First-principles data

When Zn6As5 (space group R-3c) is calculated with DFT-r2SCAN, the plasma frequency is 2.68 eV, the RMS Fermi velocity is 3.62 ×10⁵ m/s, the ρ·λ is 27.6 ×10⁻¹⁶ Ω m², the ħω_p,min is 2.30 eV, the highest plasma frequency ω_p in any direction is 3.30 eV and the ρ × λ (best axis) is 22.6 ×10⁻¹⁶ Ω m². We ran MACE-MPA-0 (machine-learned potential) on Sn3Si5 (space group R3m) and found that its enthalpy of formation is 0.15 eV per atom. When SrCuAl3 (space group Fmm2) is calculated with DFT-HSE06, the density of states N(E) averaged over approximately E_F ± 0.4 eV is 0.320 states/eV per atom and the Γ-point frequency of the computational cell's topmost phonon branch is 315.6 1/cm. We ran r²SCAN with HSE06 band edges on the O(i) defect in Li3SbO4 (space group P2/c) (remark: further charges may be stable) and found that its zero-phonon line energy E_ZPL for capture of an electron by the defect with charge +1 is 3.24 eV, its reorganisation energy λ for electron capture by a centre of charge +1 is 1.35 eV, its luminescence peak if a centre of charge +1 captures an electron radiatively is 1.89 eV and its emission bandwidth at 300 K for electron capture by a center of charge +1 is 0.88 eV. When Zr3Ti6CN2 (space group C2/m) is calculated with DFT-HSE06 (remark: without LO-TO splitting), the ω_max(Γ) is 666 1/cm. When C12H14BiBr5N2 (space group P21/c) is calculated with DFT-HSE06, the calculated electronic band gap is 2.21 eV. When Y2AuAl2 (space group P4/mbm) is calculated with DFT-r2SCAN, the reflectance at a wavelength of 450 nm is 49 %, the reflectance at a wavelength of 550 nm is 47 %, the reflectance at a wavelength of 633 nm is 53 % and the reflectance at a wavelength of 650 nm is 54 %. When AuIn5Te8 (space group C2) is calculated with r²SCAN+rVV10, the 1D u_rms(Au) at 0 K is 0.049 Å, the 1D u_rms(In) at 0 K is 0.044 Å and the 1D u_rms(Te) at 0 K is 0.043 Å. When SrYCuS3 (space group Cmcm) is calculated with DFT-r2SCAN, the electron Fröhlich parameter α_e is 1.71, the stabilisation energy of the electron polaron is 56 meV, the electron polaron effective mass is 0.91 m0, the hole Fröhlich parameter α_h is 2.02, the polaronic binding energy of a hole is 66 meV and the polaron-renormalized hole effective mass is 1.3 m0. We ran DFT-PBEsol on Sc4Sb3Se (space group Pmm2) and found that its V/N is 23.8 Å3/atom. When K2Rb2SeTe (space group R3m) is calculated with r²SCAN+D3(BJ), the V/N is 43.7 Å3/atom. We ran DFT-PBEsol on Rb2SbSeCl5 (space group I4mm) and found that its 589 nm reflectivity is 11.91 %, its real refractive index (589 nm) is 2.047, its optical extinction coefficient at a wavelength of 589 nm is 0.102, its real refractive index (193 nm) is 2.018 and its optical extinction coefficient at a wavelength of 193 nm is 0.999. We ran r²SCAN with HSE06 band edges on F on O's site in Na2Ta4O11 (space group R-3c) (site 36f at 0.03 0.28 0.53) (remark: further charges may be stable) and found that its number of unpaired spins in charge state +1 is 0.00 and its number of unpaired spins in charge state 0 is 1. We ran r²SCAN+rVV10 on C4H16B10 (space group C2/c) and found that its energy separation between the two highest valence bands is 0.00 eV. We ran DFT-r2SCAN on CaPd7Ge2 (space group I4/mmm) and found that its elastic constant C11 is 180 GPa, its elastic constant C12 is 124 GPa, its elastic constant C13 is 101 GPa, its elastic constant C33 is 183 GPa, its elastic constant C44 is 34.1 GPa and its elastic constant C66 is 69.2 GPa. We ran DFT-HSE06 on 4H-SiC (space group P63mc) (under +3% shear between [0001] and [1-100]) and found that its min. optical phonon freq. at Γ (imag. as negative) is 198.0 1/cm. We ran vdW-DF2 on BaSrNBr (space group R3m) and found that its min. optical phonon freq. at Γ (imag. as negative) is 70.06 1/cm. We ran DFT-r2SCAN on MgAg4Sn (space group C2/m) and found that its bandwidth of hyperbolic dispersion is 0.00 eV and its average interband contribution to Im(ε) in the 800–2500 nm range is 48. When Pb2Se5 (space group P1) is calculated with HSE06 + SOC, the zero-doping Seebeck coefficient at 300 K in the third most conductive principal direction is -179 uV/K, the zero-doping Seebeck coefficient at 600 K in the third most conductive principal direction is 324 uV/K and the zero-doping Seebeck coefficient at 900 K in the third most conductive principal direction is 204 uV/K. We ran DFT-r2SCAN on MnFeRu2 (space group P4/mmm) and found that its d ln M/d ln V is 0.79 and its bulk modulus (K) is 217 GPa. We ran r²SCAN shifted to the HSE06 gap on Sr6CuRu2O12 (space group C2/m) and found that its calculated blueshift of the absorption onset from the bandgap is 0.11 eV, its lowest photon energy with direct absorption coefficient α_dir ≥ 10 μm⁻¹ is 3.25 eV, its α_direct at λ = 589 nm is 0.00 per μm and its theoretical maximum power conversion efficiency of a 0.5 μm thick solar cell from direct absorption is 7.9 %. When Ba2Ni2Zn7 (space group P-1) is calculated with DFT-r2SCAN, the worst-axis ρ_0λ is 43.6 ×10⁻¹⁶ Ω m². When Li7SbO6 (space group R3) is calculated with DFT-r2SCAN, the frequency of the strongest IR mode is 343 1/cm, the intensity of the strongest IR band is 1074 km/mol, the sum of IR intensities is 7450 km/mol and the wavenumber of the highest-lying longitudinal polar phonon is 784 1/cm. When ThN(100) (Fm-3m) deposited on Sb2S3(100) (Pnma) is calculated with r²SCAN+rVV10 (remark: this method failed a lab check: work of separation), the work of separation is 1.82 J/m². We ran r²SCAN+rVV10 on Ag(110) (Fm-3m) deposited on Cr5B3(101) (I4/mcm) and found that its work of separation is 2.65 J/m², its shortest interatomic distance across the interface is 2.21 Å and its work function of Ag minus that of Cr5B3 is -0.230 eV. We ran DFT-r2SCAN on Cu8Ga2Al (space group C2/m) and found that its enthalpy of formation is -0.12 eV per atom. We ran r²SCAN+rVV10 on the (101) surface of Cu2CdGeTe4 (space group I-42m) (ending in half a plane of Cd over Te) and found that its Cd surface-atom displacement along the outward normal, referenced to the slab center is -1.64 Å. When CrTa2O5N (space group Pc) is calculated with r²SCAN+U shifted to the HSE06 gap, the long-wavelength refractive index is 2.36, the ion-clamped dielectric constant is 5.59, the real refractive index (589 nm) is 2.46, the Δn (long-wavelength limit) is 0.137, the Δn(589 nm) is 0.152 and the Abbe number (ν_d) is 19. When MgPuBr6 (space group P-31m) is calculated with r²SCAN+rVV10, the shortest Mg–Br bond length is 2.68 Å and the shortest Pu–Br bond length is 2.76 Å. When the S(F) defect in Pr5Si2O8(SeO3)3F (space group P-1) is calculated with r²SCAN with HSE06 band edges (remark: further charges may be stable; 4f levels left out), the (3+/2+) triple donor level above the valence band is 1.57 eV, the (3+/2+) triple donor level below the conduction band is 4.02 eV, the (2+/+) double donor level above the valence band is 1.78 eV, the (2+/+) double donor level below the conduction band is 3.80 eV, the (+/-) transition level above the valence band is 2.34 eV and the (+/-) transition level below the conduction band is 3.25 eV. When Cs4Mg2SnSi (space group Amm2) is calculated with DFT-PBEsol, the hole effective mass (harmonic mean over directions) is 0.646 m0, the arithmetic mean of the Voigt and Reuss shear moduli is 5.39 GPa, the aggregate Young's modulus Y (VRH) is 14.11 GPa, the ν_H is 0.308 and the isotropic aggregate V_P is 2.348 km s⁻¹. We ran r²SCAN with HSE06 band edges on Ag on InAlAs2(001) (remark: this method failed a lab check: a barrier's change between two contacts on one III–V crystal; this method failed a lab check: a barrier's change between two nitrides or other such compounds on Si or Ge) and found that its Φ_Bn is 0.62 eV and its Φ_Bp is 0.74 eV.